DFT results

Q: What does PET-MAD, anharmonic (SCPH), on a structure that the potential relaxed and DFT didn't give for Ti₄GeN₂ (space group Cmcm, orthorhombic) (temperature: 800)?
A: The lattice vibrational entropy at T = 800 K (SCPH, ML force field) is 291.9 J/(mol K), the dynamical stabilization temperature (SCPH, machine-learned potential) is 0.0 K and the degree of anharmonicity σ at 800 K from SCPH with a machine-learning interatomic potential, neglecting zero-point vibrations is 0.24.